| Formula | Symmetry | Case | Functional | Remark | Result |
|---|---|---|---|---|---|
| β-CdP2 | P43212 | S on P's site, site 8b at 0.02 0.02 0.63, in the growth that favours it most | r2SCAN with HSE06 band edges | - | formation energy in the +1 charge state with the Fermi level at the valence band maximum 0.37 eV; formation energy in the 0 charge state with the Fermi level at the valence band maximum 1.87 eV; formation energy in the -1 charge state with the Fermi level at the valence band maximum 3.40 eV |
| Cu2HfTe3 | C2/m | Hf on the Cu site, site 4i at 0.05 0 0.15, in the growth that favours it most | r2SCAN with HSE06 band edges | further charges may be stable | formation energy in the +3 charge state with the Fermi level at the valence band maximum 2.51 eV; formation energy in the +2 charge state with the Fermi level at the valence band maximum 2.32 eV; formation energy in the +1 charge state with the Fermi level at the valence band maximum 2.33 eV |
| GaAl2P3 | Cc | P interstitial, in the growth that favours it most | r2SCAN with HSE06 band edges | - | formation energy in the +3 charge state with the Fermi level at the valence band maximum 2.60 eV; formation energy in the +2 charge state with the Fermi level at the valence band maximum 2.61 eV; formation energy in the +1 charge state with the Fermi level at the valence band maximum 2.45 eV; formation energy in the 0 charge state with the Fermi level at the valence band maximum 3.63 eV; formation energy in the -1 charge state with the Fermi level at the valence band maximum 4.90 eV |
| ScSiSe3 | R-3 | Br on the Se site, in the growth that favours it most | r2SCAN+rVV10 with HSE06 band edges | - | formation energy in the +1 charge state with the Fermi level at the valence band maximum -0.44 eV; formation energy in the 0 charge state with the Fermi level at the valence band maximum 1.49 eV |
| YZnPO | R-3m | Li on the Zn site, in the growth that favours it most | r2SCAN with HSE06 band edges | - | formation energy in the 0 charge state with the Fermi level at the valence band maximum 0.72 eV; formation energy in the -1 charge state with the Fermi level at the valence band maximum 0.75 eV |
| MoO3 | Pna2_1 | F on the O site, site 4a at 0.25 0.27 0.04, in the growth that favours it most | r2SCAN with HSE06 band edges | further charges may be stable | formation energy in the +1 charge state with the Fermi level at the valence band maximum -2.49 eV |
| kesterite-type Cu2ZnGeS4 | - | Fe on the Zn site, in the growth that favours it most | r2SCAN with HSE06 band edges | - | formation energy in the +2 charge state with the Fermi level at the valence band maximum 0.42 eV; formation energy in the +1 charge state with the Fermi level at the valence band maximum -0.46 eV; formation energy in the 0 charge state with the Fermi level at the valence band maximum -0.03 eV; formation energy in the -1 charge state with the Fermi level at the valence band maximum 1.70 eV; formation energy in the -2 charge state with the Fermi level at the valence band maximum 4.24 eV |
| Mg3TeSe2 | Cc | Te vacancy defect, in the growth that favours it most | r2SCAN+rVV10 with HSE06 band edges | further charges may be stable | formation energy in the +2 charge state with the Fermi level at the valence band maximum -1.54 eV; formation energy in the +1 charge state with the Fermi level at the valence band maximum 0.24 eV; formation energy in the 0 charge state with the Fermi level at the valence band maximum 1.91 eV; formation energy in the -1 charge state with the Fermi level at the valence band maximum 5.01 eV; formation energy in the -2 charge state with the Fermi level at the valence band maximum 8.75 eV |